DFT results

Pr2O2S (P-3m1) | DFT-r2SCAN | minimum Grüneisen parameter of zone-center modes above 50 cm⁻¹ 0.76 | Gruneisen parameter of the highest-frequency Gamma-point phonon 0.76 | dω/dP of the highest-frequency Γ-point mode 2.85 cm⁻¹ per GPa | ω<sub>max</sub>(Γ) without LO-TO splitting 420 cm-1 | pressure derivative of the highest Raman-active phonon frequency 3.11 cm⁻¹ per GPa | bulk modulus under hydrostatic pressure 112 GPa